First-principles data

DFT (r2SCAN) run on Au1 Ba1 Ge1 (P-6m2) (remark: doubtful: two programs disagree under PBEsol) finished: phonon contribution to the basal-plane electrical resistivity at room temperature = 52.17 μΩ-cm, ρc (phonon-limited, 300 K) = 441.2 μΩ-cm, e-ph coupling constant = 1.044
DFT (r2SCAN) run on Ba1 Ca1 Ga1 Ir1 (R3m) finished: phonon contribution to the basal-plane electrical resistivity at room temperature = 91.64 μΩ-cm, ρc (phonon-limited, 300 K) = 96.74 μΩ-cm, e-ph coupling constant = 0.438, electron MFP at room temperature = 5.600 nm
DFT (r2SCAN) run on TiTa2Mo6 (P-31m) finished: phonon contribution to the basal-plane electrical resistivity at room temperature = 8.545 μΩ-cm, ρc (phonon-limited, 300 K) = 6.934 μΩ-cm, e-ph coupling constant = 0.315, electron MFP at room temperature = 11.06 nm
DFT (r2SCAN) run on O1 Zr1 (P-62m), keeping the TiO lattice (remark: doubtful) finished: phonon contribution to the basal-plane electrical resistivity at room temperature = 9.896 μΩ-cm, ρc (phonon-limited, 300 K) = 14.16 μΩ-cm, e-ph coupling constant = 0.062, electron MFP at room temperature = 79.86 nm
DFT (r2SCAN) run on Ta2Pd (I4/mcm), on the lattice of Ta2Ni finished: phonon contribution to the basal-plane electrical resistivity at room temperature = 69.02 μΩ-cm, ρc (phonon-limited, 300 K) = 38.25 μΩ-cm, e-ph coupling constant = 0.824, electron MFP at room temperature = 2.244 nm
DFT (r2SCAN) run on Ag2 As2 Ca1 La1 (P-3m1), keeping the CaLaPd2As2 lattice finished: phonon contribution to the basal-plane electrical resistivity at room temperature = 70.08 μΩ-cm, ρc (phonon-limited, 300 K) = 230.6 μΩ-cm, e-ph coupling constant = 0.542, electron MFP at room temperature = 3.323 nm
DFT (r2SCAN) run on Al3 Pt1 Sn2 Y3 (P-62m), keeping the Y3CoAl3Sn2 lattice finished: phonon contribution to the basal-plane electrical resistivity at room temperature = 49.44 μΩ-cm, ρc (phonon-limited, 300 K) = 76.90 μΩ-cm, e-ph coupling constant = 0.645, electron MFP at room temperature = 5.056 nm
DFT (r2SCAN) run on Au1 Mg1 Sr2 (R3m) finished: phonon contribution to the basal-plane electrical resistivity at room temperature = 21.41 μΩ-cm, ρc (phonon-limited, 300 K) = 24.17 μΩ-cm, e-ph coupling constant = 0.309, electron MFP at room temperature = 8.833 nm
DFT (PBEsol) run on Ca1 Cu1 Ge1 Si2 (I4mm), keeping the CaPtGeSi2 lattice finished: phonon contribution to the basal-plane electrical resistivity at room temperature = 14.39 μΩ-cm, ρc (phonon-limited, 300 K) = 67.52 μΩ-cm, e-ph coupling constant = 0.482, electron MFP at room temperature = 9.740 nm
DFT (r2SCAN) run on C3 Ta2 Ti1 W1 (R3m) finished: phonon contribution to the basal-plane electrical resistivity at room temperature = 101.3 μΩ-cm, ρc (phonon-limited, 300 K) = 70.94 μΩ-cm, e-ph coupling constant = 0.980, electron MFP at room temperature = 2.021 nm
DFT (PBEsol) run on O1 Zr3 (R-3c) (remark: doubtful) finished: phonon contribution to the basal-plane electrical resistivity at room temperature = 79.39 μΩ-cm, ρc (phonon-limited, 300 K) = 36.30 μΩ-cm, e-ph coupling constant = 0.220, electron MFP at room temperature = 5.849 nm
DFT (r2SCAN) run on Mg1 Sr5 (P4/mmm), keeping the Ca5Mg lattice finished: phonon contribution to the basal-plane electrical resistivity at room temperature = 48.95 μΩ-cm, ρc (phonon-limited, 300 K) = 108.2 μΩ-cm, e-ph coupling constant = 0.201, electron MFP at room temperature = 6.687 nm